[r2SCAN] BaNdCuO2(BO3) (P4bm): cell volume (Z = 2) = 228.6 Å³, volume per atom = 12.70 Å³